Within r2SCAN+rVV10, CsNdSnS4 (P21/m) (remark: 4f levels left out) is found to have an energy above hull of 26 meV/atom, a density of 4.16 g/cm³ and a formation energy with spin-orbit coupling of -1.459 eV/atom.